First-principles data

## Sc5MgPd6 (Immm)
r²SCAN results
E above hull: 0.0 meV per atom
E_coh: 4.75 eV/atom
density of states at the Fermi energy: 0.54 per eV per atom
bare electronic specific heat coefficient γ: 15.1 mJ/(mol K²)
ρ: 6.99 g cm⁻³

## NiSe (P-3m1), sheet, 1 layer
PBEsol+DMFT results
linear specific heat coefficient γ: 4.492 mJ/(mol K²)

## YPd4Au2 (I4/mmm)
r²SCAN results
E above hull: 72 meV per atom
E_coh: 4.41 eV/atom
density of states at the Fermi energy: 0.33 per eV per atom
bare electronic specific heat coefficient γ: 5.46 mJ/(mol K²)
ρ: 12.21 g cm⁻³
formation energy E_f calculated with spin–orbit coupling (SOC): -0.510 eV/atom

## La3Cu8Ga3 (C2/m)
r²SCAN results
E above hull: 44 meV per atom
E_coh: 3.98 eV/atom
density of states at the Fermi energy: 0.51 per eV per atom
bare electronic specific heat coefficient γ: 16.8 mJ/(mol K²)
ρ: 7.56 g cm⁻³

## Nb3V3Sb2 (R32)
r²SCAN results
E above hull: 45 meV per atom
E_coh: 5.08 eV/atom
density of states at the Fermi energy: 0.42 per eV per atom
bare electronic specific heat coefficient γ: 7.92 mJ/(mol K²)
ρ: 8.40 g cm⁻³
formation energy E_f calculated with spin–orbit coupling (SOC): -0.275 eV/atom

## Mn4Se2S3 (C2/m)
r²SCAN results
E above hull: 58 meV per atom
E_coh: 3.90 eV/atom
density of states at the Fermi energy: 0.30 per eV per atom
bare electronic specific heat coefficient γ: 6.30 mJ/(mol K²)
ρ: 4.61 g cm⁻³

## BaMg2P2 (I4/mmm)
PET-OMAD-S (machine-learned potential) results
softest optical mode frequency at q = 0 (negative if unstable): 62.64 cm^-1
mean coefficient of linear thermal expansion at T = 300 K: 17.24 10⁻⁶/K
CTE perpendicular to c at 300 K: 5.793 10⁻⁶/K
c-axis coefficient of thermal expansion (CTE) at 300 K: 40.14 10⁻⁶/K
Grüneisen parameter at 300 K: 1.474
isobaric heat capacity Cp at T = 300 K: 116.10 J/(mol K)

## LaY2Co4Pb2 (C2/m)
PBEsol+DMFT results
linear specific heat coefficient γ: 51.867 mJ/(mol K²)

## nickel dioxide (NiO2) (Fm-3m)
PBEsol+DMFT results
linear specific heat coefficient γ: 8.028 mJ/(mol K²)

## Zr2PdN (Cmcm)
r²SCAN results
E above hull: 46 meV per atom
E_coh: 6.35 eV/atom
density of states at the Fermi energy: 0.83 per eV per atom
bare electronic specific heat coefficient γ: 7.84 mJ/(mol K²)
ρ: 8.13 g cm⁻³

## Y3Rh2Au (P4/mmm)
r²SCAN results
E above hull: 18 meV per atom
E_coh: 5.33 eV/atom
density of states at the Fermi energy: 0.56 per eV per atom
bare electronic specific heat coefficient γ: 7.86 mJ/(mol K²)
ρ: 8.82 g cm⁻³
formation energy E_f calculated with spin–orbit coupling (SOC): -0.889 eV/atom

## TiTaP (Pnma)
r²SCAN results
E above hull: 1 meV per atom
E_coh: 6.35 eV/atom
density of states at the Fermi energy: 0.47 per eV per atom
bare electronic specific heat coefficient γ: 3.30 mJ/(mol K²)
ρ: 9.35 g cm⁻³
formation energy E_f calculated with spin–orbit coupling (SOC): -1.006 eV/atom